r²SCAN run on Ca3Pd2Pt in Cmmm finished: B0 = 67 GPa
r²SCAN run on La3Ni3Zn in Cmcm finished: B0 = 70 GPa